V (Pmma) by DFT-r2SCAN => K0 188 GPa; vs measured: V (Im-3m): bulk modulus = 155.6 GPa (ultrasonic)